Computed values

Calculations on ordered Al0.75In0.25P0.25As0.25Sb0.5 (No. 38) with PBEsol+D3(BJ)-ATM yield a harmonic mean of the directional hole effective masses of 0.190 m₀, a Voigt–Reuss–Hill shear modulus of 31.43 GPa, an aggregate Young's modulus Y (VRH) of 81.17 GPa, a polycrystalline Poisson's ratio ν (Hill average) of 0.291 and a hardness (Vickers, empirical estimate) of 4.746 GPa.